Simulation summary

* D022 niobium trialuminide: vdW-DF-cx conventional cell volume (8 atoms) 126.4 Å³, volume per atom 15.80 Å³
* pyrite-type SiAs2 (space group Pa-3): GGA-PBEsol conventional cell volume (12 atoms) 218.5 Å³
* YGdF<sub>6</sub> (space group P-3): r²SCAN conventional cell volume (16 atoms) 219.5 Å³, volume per atom 13.72 Å³
* V<sub>9</sub>Sc<sub>2</sub>O<sub>12</sub> (space group P-3m1): r2SCAN+U conventional cell volume (23 atoms) 244.3 Å³